{"formula": "BaCaSb", "sg": "No. 139", "xc": "PBE", "unit cell volume (Z = 4) [Å³]": 455.3}
{"formula": "MgHgW2O8", "sg": "No. 3", "xc": "CHGNet 0.3.0 (machine-learned potential)", "unit-cell volume [Å³]": 153.2, "number of formula units Z": 1}
{"formula": "CuAgCoBr4", "sg": "I-4", "xc": "SevenNet-0 (machine-learned potential)", "volume of the unit cell (Z = 2) [Å³]": 410.5}
{"formula": "lithium magnesium phosphate", "sg": "No. 146", "xc": "r2SCAN", "cell volume V (hexagonal axes, 126 atoms) [Å³]": 1478, "volume per atom [Å³]": 11.73}
{"formula": "La4O3Se3", "sg": "P2/m", "xc": "PBEsol", "cell volume V [Å³]": 224.9, "number of atoms in the cell": 10, "volume per atom [Å³]": 22.49}
{"formula": "YSb3Se6", "sg": "No. 11", "xc": "r²SCAN+rVV10", "unit-cell volume (20 atoms) [Å³]": 554.8}
{"formula": "B2 AlCo", "sg": "Pm-3m", "xc": "r2SCAN", "conventional cell volume [Å³]": 22.50, "number of formula units Z": 1}
{"formula": "copper(I) tetrafluoroborate", "sg": "No. 63", "xc": "PBE", "remark": "doubtful", "unit-cell volume [Å³]": 343.1, "number of atoms in the cell": 24}
{"formula": "LuCuAsO", "sg": "P4/nmm", "xc": "r²SCAN+rVV10", "conventional cell volume [Å³]": 124.0, "number of atoms in the cell": 8}
{"formula": "Cs4MgCd5Te2S6", "sg": "No. 4", "xc": "r²SCAN+rVV10", "conventional cell volume [Å³]": 1119, "number of atoms in the cell": 36}
{"formula": "PdTe2", "sg": "P-3m1", "xc": "PBE", "cell volume [Å³]": 76.99, "number of formula units Z": 1}
{"formula": "KLaZr2O6", "sg": "No. 12", "xc": "SevenNet-l3i5+D3(BJ) (machine-learned potential)", "cell volume V (20 atoms) [Å³]": 380.3}